Calculations on Zr₆AuC₄ in #63 with r²SCAN yield a ΔH_f of -0.91 eV per atom.

With PET-OMat-S (machine-learned potential), we obtain for Ru3Ir in P63/mmc a ΔH_f of -0.05 eV per atom.

With LDA, we obtain for LiBaSrO6I in R3 (remark: doubtful: it includes the strain energy of another functional's geometry) a ΔH_f of -2.30 eV per atom.

With r²SCAN, we obtain for In₃Sb₅O₁₂ in #217 a ΔH_f of -1.57 eV per atom.

With r2SCAN+U, we obtain for Ni₂P₃O₁₀ in #11 a ΔH_f of -2.04 eV per atom.

Calculations on WCo5 in P-62m with mBEEF yield a ΔH_f of 0.10 eV per atom.

Calculations on CsSn₂F₅ in #139 with WC yield a ΔH_f of -2.50 eV per atom.

With revPBE+D3, we obtain for CoTa2O6 in P42/mnm (remark: D3 may have made this false) a ΔH_f of -2.27 eV per atom.